PET-MAD-S 1.6 (machine-learned potential) gives AgScSe2 [I-42d] a volume of the unit cell of 442.9 Å³, a number of formula units Z of 4 and a volume per atom of 27.68 Å³. DFT (r2SCAN) gives Ga2Al2GeO8 [C2/m] a cell volume V (26 atoms) of 272.1 Å³. DFT (PBEsol) predicts that V4SnGe3H4 [P-6m2] has a unit-cell volume of 129.6 Å³ and a number of atoms in the cell of 12. DFT (PBEsol) predicts that C2Ca3Sn2Zr3 [P-4m2] has a cell volume V of 205.5 Å³ and a number of formula units Z of 1. PET-OMat-S (machine-learned potential) predicts that MnFePd2PtNi3 [Pmmm] has a volume of the conventional unit cell (Z = 1) of 105.0 Å³. DFT (r2SCAN) gives CaIn5Ir2 [Immm] a unit cell volume (Z = 2) of 362.2 Å³. PET-OMAD-S+D3(BJ) (machine-learned potential) predicts that CSeZnZr [P3m1] has a unit cell volume (4 atoms) of 69.42 Å³. vdW-DF3-opt2 predicts that HfZrSiGeO8 [I-4m2] has a conventional cell volume of 273.2 Å³ and a number of formula units Z of 2. DFT (r2SCAN) predicts that zincblende CdSe [F-43m] has a cell volume V (8 atoms) of 229.9 Å³. r2SCAN+D4 gives C4H6N4O3Se2 [P-1] a unit cell volume of 423.8 Å³ and a number of atoms in the cell of 38. PET-MAD-S 1.6+D3(BJ) (machine-learned potential) predicts that F5V [P4/n] has a cell volume of 160.6 Å³ and a number of atoms in the cell of 12. DFT (PBEsol) predicts that OsP4Ru [P2/m] has a unit-cell volume of 86.55 Å³, a number of atoms in the cell of 6 and a volume per atom of 14.43 Å³. r2SCAN+rVV10 gives AlCl6Cs2In [Fm-3m] a volume of the conventional unit cell of 1196 Å³ and a number of formula units Z of 4. DFT (PBEsol) predicts that Au3Ba2 [Cmcm] has a volume of the conventional unit cell of 586.0 Å³ and a number of atoms in the cell of 20. PET-MAD-S 1.6 (machine-learned potential) predicts that ordered Cd0.5Zn0.5O [P-4m2] has a conventional cell volume of 55.31 Å³, a number of atoms in the cell of 4 and a volume per atom of 13.83 Å³. TM predicts that AgBMgRh2 [P4/mmm] has a conventional cell volume of 70.53 Å³, a number of formula units Z of 1 and a volume per atom of 14.11 Å³.